Computed values

formula & space group & case & theory & remark & result & experiment \\
\hline
SrGa2Si2O8 & P21/c, #14 & v_Si, site 4e at 0.45 0.7 0.06 & HSE & further charges may be stable & transition level below conduction band (+2/+1) 5.26 eV; transition level above valence band (+1/0) 1.85 eV; transition level below conduction band (+1/0) 4.12 eV; transition level above valence band (0/-2) 3.21 eV; transition level below conduction band (0/-2) 2.75 eV & - \\
beta-Mg2V2O7 & - & Li_Mg, site 2i at 0.01 0.29 0.08 & r²SCAN with HSE06 band edges & further charges may be stable & transition level below conduction band (+3/+2) 4.19 eV & - \\
wurtzite ZnO & P63mc & interstitial H & HSE & - & transition level below conduction band (+1/0) 0.03 eV & ZnO (P63mc): defect level below the conduction band 0.05 eV (for H, donor, interstitial) \\
Sr3ZnPtO6 & R-3c, #167 & Co_Zn & r²SCAN with HSE06 band edges & - & transition level below conduction band (+2/+1) 4.22 eV; transition level above valence band (+1/0) 0.97 eV; transition level below conduction band (+1/0) 3.42 eV; transition level above valence band (0/-1) 3.44 eV; transition level below conduction band (0/-1) 0.95 eV & - \\
parawollastonite (CaSiO3) & P21/c & C on O's site, site 4e at 0.27 0.12 0.39 & r²SCAN with HSE06 band edges & - & transition level below conduction band (+4/+3) 5.51 eV; transition level above valence band (+1/0) 2.66 eV; transition level below conduction band (+1/0) 4.04 eV; transition level above valence band (0/-1) 3.86 eV; transition level below conduction band (0/-1) 2.85 eV & - \\
BaGaF5 & P212121 & O on F's site, site 4a at 0.02 0.86 0.0 & r²SCAN with HSE06 band edges & - & transition level below conduction band (+3/+2) 8.36 eV; transition level below conduction band (+2/+1) 7.64 eV; transition level above valence band (+1/0) 1.83 eV; transition level below conduction band (+1/0) 6.71 eV & - \\
Ag2CdSiSe4 & I-42m, #121 & Cd_Ag & HSE & - & transition level below conduction band (+1/0) 0.02 eV & - \\
TlTaS3 & Pnma, #62 & Pb_Tl & r²SCAN with HSE06 band edges & - & transition level below conduction band (+1/0) 0.00 eV & - \\
SrWO4 & P4/nbm, #125 & N_O & r²SCAN with HSE06 band edges & further charges may be stable & transition level below conduction band (+3/+2) 4.42 eV; transition level above valence band (+2/+1) 1.27 eV; transition level below conduction band (+2/+1) 4.07 eV; transition level above valence band (0/-1) 2.67 eV; transition level below conduction band (0/-1) 2.67 eV & - \\
spinel ZnIn2O4 & - & O_i & r²SCAN with HSE06 band edges & - & transition level below conduction band (+2/+1) 2.58 eV; transition level above valence band (+1/0) 1.40 eV; transition level below conduction band (+1/0) 1.55 eV & - \\
takedaite (Ca3(BO3)2) & - & N_O & r²SCAN with HSE06 band edges & - & transition level below conduction band (+2/+1) 6.33 eV; transition level above valence band (+1/0) 0.76 eV; transition level below conduction band (+1/0) 6.00 eV; transition level above valence band (0/-1) 2.80 eV; transition level below conduction band (0/-1) 3.95 eV & - \\
SrCaNF & R3m, #160 & Co_Ca & r²SCAN with HSE06 band edges & - & transition level below conduction band (+3/+2) 2.44 eV; transition level above valence band (+2/+1) 0.71 eV; transition level below conduction band (+2/+1) 2.14 eV; transition level above valence band (+1/0) 1.68 eV; transition level below conduction band (+1/0) 1.17 eV & - \\
BaY2Si2O7F2 & P-1, #2 & vanadium substituting for yttrium & DD-RSH-CAM & - & transition level below conduction band (+2/+1) 8.61 eV; transition level above valence band (+1/0) 2.63 eV; transition level below conduction band (+1/0) 6.41 eV; transition level above valence band (0/-1) 5.17 eV; transition level below conduction band (0/-1) 3.87 eV & - \\
wurtzite GaN & P63mc, #186 & Zr_Ga & HSE & further charges may be stable & transition level below conduction band (+1/0) 0.03 eV & - \\
rutile SnO2 & P42/mnm, #136 & Li_i & r²SCAN with HSE06 band edges & - & transition level below conduction band (+1/0) 0.02 eV & - \\
Y3ONS2 & C2/m, #12 & F_O & r²SCAN with HSE06 band edges & further charges may be stable & transition level below conduction band (+1/0) 0.07 eV & - \\